First-principles data

Y$_4$Zn$_3$Al in Pmmm, No. 47 by DFT (r2SCAN) => magnetic moment 0.00 μB per formula unit
Co$_3$Fe in Pm$\bar{3}$m, No. 221 by SCAN => magnetic moment 8.2 μB per formula unit